{"formula": "Y5Pd4Ge6", "sg": "Immm", "xc": "DFT-r2SCAN", "E_hull [meV atom⁻¹]": 0.0, "cohesive energy Ec [eV atom⁻¹]": 5.02, "Fermi-level density of states [per eV per atom]": 0.25, "unrenormalized Sommerfeld coefficient γ0 [mJ/(mol K²)]": 8.8, "density [g/cm^3]": 7.34}
{"formula": "Mn2RhTe6", "sg": "P-31m", "xc": "r2SCAN+rVV10", "E_hull [meV atom⁻¹]": 26, "cohesive energy Ec [eV atom⁻¹]": 3.49, "Fermi-level density of states [per eV per atom]": 0.25, "unrenormalized Sommerfeld coefficient γ0 [mJ/(mol K²)]": 5.31, "density [g/cm^3]": 7.03, "spin-orbit-corrected formation energy per atom [eV atom⁻¹]": -0.408}